Crystal	Space group	Case	Theory	Result
LaVxCr1−xO3 (x = 0.75)	Pnma, #62	random substitutional alloy	r²SCAN+U	formation energy per atom -3.25 eV atom⁻¹
TiP2S6	Fdd2	(110) surface, ending in P over half a plane of S, 3 S and P	r2SCAN meta-GGA	surface energy σ 0.16 J m-2